Crystal, Functional, Remark, Work of separation [J/m2]
Ag(100)/InSe(0001) [P-6m2], r²SCAN+rVV10, this method failed a lab check: work of separation, 0.592